Os2Al3 (I4/mmm, No. 139) by r2SCAN => cell volume 136.7 Å³, number of formula units Z 2
YCo2Al3Si2O12 (I41/acd, No. 142) by r2SCAN+U => unit cell volume 1590 Å³, number of atoms in the cell 160
EuBeF4 (Cmcm, No. 63) by PBE => unit cell volume 376.1 Å³, number of formula units Z 4, volume per atom 15.67 Å³
Y2CuTe (Cmcm) by r2SCAN => volume of the conventional unit cell 408.8 Å³, number of atoms in the cell 16
LaTcSi (P4/nmm, No. 129) by r2SCAN => cell volume 131.7 Å³, number of atoms in the cell 6
Cd3ZnS3Te (P3m1, No. 156) by PET-OMat-S (machine-learned potential) => unit-cell volume 215.4 Å³, number of formula units Z 1
RbPuSnSe3 (P21/m, No. 11) by r2SCAN+rVV10 => conventional cell volume 402.8 Å³, number of atoms in the cell 12
Rb5AuO2Te (P4/mmm, No. 123) by SCAN => cell volume (9 atoms) 303.0 Å³, volume per atom 33.66 Å³
Be16BC7 (R3m, No. 160) by r2SCAN => conventional cell volume (hexagonal axes) 497.5 Å³, number of atoms in the cell 72
HfTa2W3C6 (P4/mmm, No. 123) by r2SCAN+D3(BJ)-ATM => volume of the unit cell 130.1 Å³, number of formula units Z 1
aluminum antimonide (F-43m, No. 216) by SevenNet-l3i5+D3(BJ) (machine-learned potential) => cell volume V (Z = 4) 233.7 Å³
YGaSi (P-62m, No. 189) by PBEsol => volume of the unit cell 172.7 Å³, number of formula units Z 3
WMoSe6 (Pmma) by PBEsol (remark: doubtful: it relaxed to a cell whose proportions differ from the given one's by over 8%) => cell volume (16 atoms) 537.5 Å³
Rb2TaNbO6 (Fm-3m) by MACE-MPA-0 (machine-learned potential) => unit cell volume 546.2 Å³, number of formula units Z 4, volume per atom 13.65 Å³
AgAuAl2S4 (I-4, No. 82) by r2SCAN => volume of the unit cell 336.2 Å³, number of formula units Z 2
In4As3P (Pm-3m) by HSE06 => unit cell volume 178.6 Å³, number of atoms in the cell 8
NaNbSe2 (P63/mmc, No. 194) by r2SCAN => cell volume V (8 atoms) 163.2 Å³
copper iron sulfide (Fmm2, No. 42) by r2SCAN => cell volume V 596.5 Å³, number of formula units Z 8
Ca6In2ON (Fm-3m, No. 225) by r2SCAN => unit cell volume (40 atoms) 937.6 Å³, volume per atom 23.44 Å³
ordered Hf0.5Ti0.5C (P4/mmm, No. 123) by PBE => unit cell volume 46.13 Å³, number of atoms in the cell 4
Cu3Al2RhO6 (C2/m, No. 12) by PBEsol => volume of the unit cell (Z = 2) 249.5 Å³
La2PdO2 (I4/mmm) by r2SCAN => unit cell volume 206.7 Å³, number of formula units Z 2
double perovskite LiBa2ReO6 by r2SCAN => unit cell volume (Z = 4) 536.0 Å³
Sc3Ni2RuGa3 (P-62m) by r2SCAN => cell volume (9 atoms) 141.6 Å³, volume per atom 15.73 Å³